First-principles data

Ni1 Te4 V2 [C2/m]
functional: r2SCAN
E_form: -0.28 eV/atom

B2 Ba1 Se4 [Cc], Br on the Se site (BrSe), Wyck. 4a, frac. coords. 0.1 0.22 0.53
functional: r2SCAN+rVV10 with HSE06 band edges
E(0/1+) - E_VBM: 2.17 eV
E_CBM - E(0/1+): 0.76 eV
E(1−/0) - E_VBM: 2.75 eV
E_CBM - E(1−/0): 0.17 eV

Nb1 Pd1 Si1 [Pnma]
functional: r2SCAN
E_form: -0.71 eV/atom

Sb3 Sc1 Te6 [R-3m], Zr on the Sc site (ZrSc), Δμ at the growth limit of lowest defect ΔH_f
functional: r2SCAN+rVV10 with HSE06 band edges
remark: further charges may be stable
defect formation energy E^f for a mid-gap Fermi level: 0.53 eV

Sc4MgO [C2/c], neutral Sc vacancy, site 8f at 0.11 0.07 0.94, Sc-rich
functional: r2SCAN
unrelaxed defect formation energy: 1.94 eV
ΔM_tot: -3.4 μ_B

CaCu4Ga8 [I4/mmm]
functional: r2SCAN
density of states at the Fermi energy: 0.25 per eV per atom

Rh2 Sn1 Te1 [P21/c]
functional: r2SCAN
EFG tensor eigenvalue V_zz for Sn: 13.0 ×10²¹ V/m²
EFG asymmetry (Sn): 0.63
EFG tensor eigenvalue V_zz for Te: -9.73 ×10²¹ V/m²
EFG asymmetry (Te): 0.98

Zn2GaO2N [P3m1], temperature: 300
functional: Boltzmann equation in r2SCAN
lattice thermal conductivity (κ_xx + κ_yy + κ_zz)/3 at 300 K in r2SCAN: 44.3 W/m·K
minimum principal component of κ_ph(300 K) from the BTE at the r²SCAN level: 37.43 W/m·K
lattice thermal conductivity anisotropy ratio κ_max/κ_min at 300 K (BTE, r2SCAN): 1.27
average phonon linewidth-to-frequency ratio at 300 K from the Boltzmann transport equation with r2SCAN: 0.80 %
coherence fraction κ_C/(κ_P + κ_C) at 300 K from r2SCAN BTE calculations: 0.60 %